* Fe<sub>9</sub>Ga<sub>7</sub>O<sub>24</sub> (P1): r²SCAN+U shear modulus 75 GPa, E-modulus 199 GPa
* TiCo<sub>7</sub> (Fm-3m): r2SCAN shear modulus 101 GPa, E-modulus 257 GPa
* Ag2Mo2O7 (P-1): r²SCAN+U shear modulus 18 GPa, E-modulus 49 GPa
* Cd<sub>3</sub>TeSe<sub>2</sub> (Cc): r²SCAN+rVV10 shear modulus 14 GPa, E-modulus 39 GPa
* Ti<sub>4</sub>PbC<sub>3</sub> (R-3m): r2SCAN shear modulus 97.8 GPa, E-modulus 246 GPa
* Ga<sub>4</sub>VO<sub>8</sub> (C2/m): r²SCAN+U shear modulus 81 GPa, E-modulus 210 GPa
* LiSr3Ni2N3 (Cccm): r2SCAN shear modulus 40 GPa, E-modulus 102 GPa
* V<sub>5</sub>Cr<sub>4</sub>Ru (P4/mmm), NSP calculation: r2SCAN shear modulus 69.3 GPa, E-modulus 190 GPa